Simulation summary

* monoclinic InTe5Y6 (C2/m): r2SCAN+rVV10 absorption of a small sphere in water (400 to 700 nm) 21 μm²/μm³, absorption of a small sphere in water (700 to 1350 nm) 13 μm²/μm³